Compound & Symmetry & Functional & Result \\
\hline
Sr2GdMoO6 & P21/c & r2SCAN+U & cell volume V (20 atoms) 283.6 Å³; volume per atom 14.18 Å³ \\
Ag2GeSSe2 & Cmc21 & PET-OMat-S (machine-learned potential) & conventional cell volume 603.9 Å³; number of formula units Z 4 \\
NiCo$_2$Pt & P3m1, no. 156 & PET-OMat-S (machine-learned potential) & conventional cell volume 49.37 Å³; number of formula units Z 1 \\
MgTi2O4 & I41/a & r2SCAN+U+rVV10 & unit cell volume (Z = 4) 312.2 Å³; volume per atom 11.15 Å³ \\
Ga$_3$NBi$_2$ & P4/mmm, no. 123 & HSE06 & cell volume V 123.2 Å³; number of formula units Z 1 \\
In$_2$Ga$_2$Se$_3$S & Pm, no. 6 & PBEsol & volume of the conventional unit cell 227.3 Å³; number of formula units Z 1 \\
Mg$_2$CuInSe$_4$ & Cm, no. 8 & PBEsol & cell volume V (Z = 2) 401.4 Å³ \\
Mg$_5$Rh$_6$Sb & Immm, no. 71 & r2SCAN & unit cell volume (Z = 2) 359.3 Å³ \\